Computed values

1. tetradymite-type Te2Bi2Se in R-3m: MACE-MPA-0+D3(BJ) (machine-learned potential) unit-cell volume (hexagonal axes, 15 atoms) 481.1 Å³
2. In2BiRbO6 in R-3: r²SCAN unit-cell volume (hexagonal axes) 567.3 Å³, number of formula units Z 3, volume per atom 18.91 Å³
3. Y4AuO7 in C2/m: r²SCAN unit-cell volume 329.5 Å³, number of formula units Z 2
4. BaGaF5 in P212121: r²SCAN unit-cell volume (Z = 4) 390.0 Å³
5. NbC (niobium carbide) in P-6m2: BEEF-vdW unit-cell volume (2 atoms) 23.30 Å³, volume per atom 11.65 Å³
6. ThMg16Al12 in I-43m: r²SCAN unit-cell volume 1158 Å³, number of formula units Z 2
7. SnGaIrEu in Cmc21: LDA unit-cell volume (16 atoms) 320.0 Å³
8. Mn3VTa2 in P63/mmc: MACE-MPA-0 (machine-learned potential) unit-cell volume (Z = 2) 162.8 Å³
9. SnTi3O8 in P2: r²SCAN unit-cell volume 127.8 Å³, number of atoms in the cell 12, volume per atom 10.65 Å³
10. ZnFe6Ta in P4/mmm: GGA-PBEsol unit-cell volume (Z = 1) 95.43 Å³
11. Ba3As2O8 in R-3m: GGA-PBEsol unit-cell volume (hexagonal axes, 39 atoms) 603.7 Å³
12. BiInCuCo in Pmc21: GGA-PBEsol unit-cell volume (Z = 2) 140.7 Å³
13. Li4BaBi2 in R-3m: r²SCAN+rVV10 unit-cell volume (hexagonal axes, Z = 3) 542.4 Å³
14. AlHf4GeN2 in P-6m2: r²SCAN unit-cell volume (Z = 1) 123.0 Å³, volume per atom 15.37 Å³
15. C16H4F6N2S2 in P-1: rVV10 unit-cell volume (30 atoms) 350.4 Å³, volume per atom 11.68 Å³
16. NiCu2W in Pmmm: SOGGA unit-cell volume 48.58 Å³, number of formula units Z 1
17. Zr2Se3 in Cc: r²SCAN unit-cell volume 936.0 Å³, number of formula units Z 8
18. GaTi3Zr3Hf in P3m1: SOGGA unit-cell volume 304.2 Å³, number of formula units Z 2
19. YCs3F6 in Fm-3m: r²SCAN unit-cell volume (Z = 4) 978.4 Å³
20. Pu2NiBaS4 in Cmcm: r²SCAN unit-cell volume (Z = 4) 741.1 Å³
21. InRb2Br4Cl in I4mm: r²SCAN unit-cell volume (Z = 2) 603.2 Å³, volume per atom 37.70 Å³
22. Al5PtIn in P4/mmm: r²SCAN unit-cell volume 126.3 Å³, number of formula units Z 1
23. SnTiO2 in P21: r²SCAN+U+rVV10 unit-cell volume (80 atoms) 1327 Å³, volume per atom 16.59 Å³
24. RhCs2F5 in P4/mmm: GGA-PBEsol unit-cell volume (Z = 1) 171.2 Å³, volume per atom 21.40 Å³